DFT results

Compound & Space group & lab value & Method & Result \\
\hline
Na2Rh2NpS6 & C2/m & - & r²SCAN shifted to the HSE06 gap & long-wavelength index of refraction 2.72; ion-clamped dielectric constant 7.40; real part of the complex refractive index at 589 nm 3.03; birefringence Δn at long wavelengths 0.403; birefringence Δn at 589 nm 0.578; direct absorption edge (α = 1 μm⁻¹) 2.38 eV \\
CrSnSbO6 & P-31c & - & r²SCAN+U shifted to the HSE06 gap & long-wavelength index of refraction 2.04; ion-clamped dielectric constant 4.15; real part of the complex refractive index at 589 nm 2.08; birefringence Δn at long wavelengths 0.098; birefringence Δn at 589 nm 0.104; Abbe number (ν_d) 31 \\
LiAcOS & P4/nmm & - & r²SCAN shifted to the HSE06 gap & long-wavelength index of refraction 2.12; ion-clamped dielectric constant 4.49; real part of the complex refractive index at 589 nm 2.18; birefringence Δn at long wavelengths 0.027; birefringence Δn at 589 nm 0.030; Abbe number (ν_d) 26 \\
potassium cyanide & Pmmn & KCN (Fm-3m): refractive index = 1.41 (single crystal, at 589 nm, 298 K) & r²SCAN shifted to the HSE06 gap & long-wavelength index of refraction 1.47; ion-clamped dielectric constant 2.16; real part of the complex refractive index at 589 nm 1.48; birefringence Δn at long wavelengths 0.170; birefringence Δn at 589 nm 0.178; Abbe number (ν_d) 54 \\
C8H4Br2O2 & C2/c & - & r²SCAN+rVV10 shifted to the HSE06 gap & long-wavelength index of refraction 1.81; ion-clamped dielectric constant 3.26; real part of the complex refractive index at 589 nm 1.85; birefringence Δn at long wavelengths 0.346; birefringence Δn at 589 nm 0.382; Abbe number (ν_d) 29 \\
Pb2SiO4 & P-1 & Pb2SiO4 (amorphous): refractive index = 2.096 (at 589 nm) & r²SCAN shifted to the HSE06 gap & long-wavelength index of refraction 2.09; ion-clamped dielectric constant 4.36; real part of the complex refractive index at 589 nm 2.16; birefringence Δn at long wavelengths 0.036; birefringence Δn at 589 nm 0.039; Abbe number (ν_d) 21 \\
ordered Mg0.5Zn0.5S & Pna21 & - & r²SCAN shifted to the HSE06 gap & long-wavelength index of refraction 2.12; ion-clamped dielectric constant 4.48; real part of the complex refractive index at 589 nm 2.19; birefringence Δn at long wavelengths 0.014; birefringence Δn at 589 nm 0.016; Abbe number (ν_d) 23 \\
palladium(IV) oxide & R-3m & - & r²SCAN+rVV10 shifted to the HSE06 gap & long-wavelength index of refraction 2.69; ion-clamped dielectric constant 7.22; real part of the complex refractive index at 589 nm 2.91; birefringence Δn at long wavelengths 0.649; birefringence Δn at 589 nm 0.754; Abbe number (ν_d) 9.3 \\
VOF2 & Cc & - & r²SCAN+U shifted to the HSE06 gap & long-wavelength index of refraction 1.85; ion-clamped dielectric constant 3.44; real part of the complex refractive index at 589 nm 1.92; birefringence Δn at long wavelengths 0.341; birefringence Δn at 589 nm 0.392; Abbe number (ν_d) 17 \\
Sr2Al2O5 & Ima2 & - & r²SCAN shifted to the HSE06 gap & long-wavelength index of refraction 1.77; ion-clamped dielectric constant 3.14; real part of the complex refractive index at 589 nm 1.79; birefringence Δn at long wavelengths 0.030; birefringence Δn at 589 nm 0.032; Abbe number (ν_d) 53 \\
LaIn3Se6 & P21/m & - & r²SCAN+rVV10 shifted to the HSE06 gap & long-wavelength index of refraction 3.08; ion-clamped dielectric constant 9.51; real part of the complex refractive index at 589 nm 3.47; birefringence Δn at long wavelengths 0.143; birefringence Δn at 589 nm 0.125; direct absorption edge (α = 1 μm⁻¹) 1.27 eV \\
ordered K0.5Li0.5SrCl3 & R3 & - & r²SCAN+rVV10 shifted to the HSE06 gap & long-wavelength index of refraction 1.62; ion-clamped dielectric constant 2.61; real part of the complex refractive index at 589 nm 1.63; birefringence Δn at long wavelengths 0.009; birefringence Δn at 589 nm 0.009; Abbe number (ν_d) 48 \\
CaVF6 & P-1 & - & r²SCAN+U shifted to the HSE06 gap & long-wavelength index of refraction 1.50; ion-clamped dielectric constant 2.26; real part of the complex refractive index at 589 nm 1.52; birefringence Δn at long wavelengths 0.019; birefringence Δn at 589 nm 0.020; Abbe number (ν_d) 41 \\
MnHfSb2O8 & Cmmm & - & r²SCAN+U shifted to the HSE06 gap & long-wavelength index of refraction 2.01; ion-clamped dielectric constant 4.05; real part of the complex refractive index at 589 nm 2.09; birefringence Δn at long wavelengths 0.098; birefringence Δn at 589 nm 0.056; direct absorption edge (α = 1 μm⁻¹) 2.62 eV \\
BaNiMo2O8 & R-3 & - & r²SCAN+U shifted to the HSE06 gap & long-wavelength index of refraction 2.05; ion-clamped dielectric constant 4.21; real part of the complex refractive index at 589 nm 2.11; birefringence Δn at long wavelengths 0.062; birefringence Δn at 589 nm 0.068; Abbe number (ν_d) 28 \\
Rb6PbBr8 & R-3 & - & r²SCAN+rVV10 shifted to the HSE06 gap & long-wavelength index of refraction 1.74; ion-clamped dielectric constant 3.03; real part of the complex refractive index at 589 nm 1.78; birefringence Δn at long wavelengths 0.003; birefringence Δn at 589 nm 0.004; Abbe number (ν_d) 25 \\